According to r2SCAN+rVV10, PdAs<sub>2</sub>(100) (Pa-3) on Si<sub>3</sub>Ge(210) (P-4m2) [diamond structure (310)] has a shortest distance across the interface of 2.34 Å and an interface dipole potential of 0.32 eV.